Calculations on amorphous Fe64Si19Zr17 with DFT-r2SCAN (remark: a learned potential made the glass) yield a harmonic heat capacity (100 K) of 0.231 J/(g K), a harmonic heat capacity (150 K) of 0.315 J/(g K), a harmonic heat capacity (200 K) of 0.360 J/(g K), a harmonic heat capacity (250 K) of 0.386 J/(g K), a harmonic heat capacity (300 K) of 0.401 J/(g K) and a harmonic heat capacity (400 K) of 0.418 J/(g K).
Calculations on amorphous Al58Zr42 oxynitride with 47% N with r2SCAN+rVV10 (remark: a learned potential made the glass) yield a harmonic heat capacity (100 K) of 0.179 J/(g K), a harmonic heat capacity (150 K) of 0.300 J/(g K), a harmonic heat capacity (200 K) of 0.403 J/(g K), a harmonic heat capacity (250 K) of 0.485 J/(g K), a harmonic heat capacity (300 K) of 0.548 J/(g K) and a harmonic heat capacity (400 K) of 0.632 J/(g K).
Calculations on amorphous As–Te–Se (11 at.% As, 59 at.% Te and 30 at.% Se) with r2SCAN+rVV10 (remark: a learned potential made the glass) yield a harmonic heat capacity (500 K) of 0.230 J/(g K) and a harmonic heat capacity (600 K) of 0.231 J/(g K).
Calculations on amorphous Si82Al10Ba8 oxynitride with 69% N with r2SCAN+rVV10 (remark: a learned potential made the glass) yield a harmonic heat capacity (100 K) of 0.178 J/(g K), a harmonic heat capacity (150 K) of 0.307 J/(g K), a harmonic heat capacity (200 K) of 0.424 J/(g K), a harmonic heat capacity (250 K) of 0.525 J/(g K), a harmonic heat capacity (300 K) of 0.611 J/(g K) and a harmonic heat capacity (400 K) of 0.738 J/(g K).
Calculations on amorphous In41Sn40Ga19 oxide with r2SCAN+rVV10 (remark: a learned potential made the glass) yield a harmonic heat capacity (100 K) of 0.165 J/(g K), a harmonic heat capacity (150 K) of 0.243 J/(g K), a harmonic heat capacity (200 K) of 0.304 J/(g K), a harmonic heat capacity (250 K) of 0.349 J/(g K), a harmonic heat capacity (300 K) of 0.382 J/(g K) and a harmonic heat capacity (400 K) of 0.424 J/(g K).
With r2SCAN+rVV10, we obtain for amorphous Si-Al-O-N (cation ratio Si:Al = 65:35, N/(N+O) = 0.22) (remark: a learned potential made the glass) a harmonic heat capacity (100 K) of 0.227 J/(g K), a harmonic heat capacity (150 K) of 0.387 J/(g K), a harmonic heat capacity (200 K) of 0.526 J/(g K), a harmonic heat capacity (250 K) of 0.644 J/(g K), a harmonic heat capacity (300 K) of 0.741 J/(g K) and a harmonic heat capacity (400 K) of 0.886 J/(g K).
Calculations on amorphous W62Zn38 with DFT-r2SCAN (remark: a learned potential made the glass; some cells are partly ordered) yield a harmonic heat capacity (500 K) of 0.177 J/(g K) and a harmonic heat capacity (600 K) of 0.178 J/(g K).
With r2SCAN+rVV10, we obtain for amorphous Si0.176B0.147C0.676:H (32 at.% H, ρ = 2.359 g/cm³) (remark: a learned potential made the glass) a harmonic heat capacity (500 K) of 1.43 J/(g K) and a harmonic heat capacity (600 K) of 1.60 J/(g K).